C4H4ILiO5 (P21/c); r²SCAN+rVV10; energy cost of exfoliation per unit area (ΔE_exf) 13.9 meV Å⁻²; layer exfoliation energy (ΔE_exf) 24 meV atom⁻¹; depth of the monolayer valence band maximum below the vacuum level 6.72 eV
Ga₂Zn₂SrBa₂ (R-3m); r²SCAN+rVV10; energy cost of exfoliation per unit area (ΔE_exf) 32.0 meV Å⁻²; layer exfoliation energy (ΔE_exf) 83 meV atom⁻¹; density of states D(EF) of the free-standing layer 0.47 per eV per atom; monolayer work function 2.55 eV; layer thickness z_max − z_min from atomic coordinates 8.45 angstrom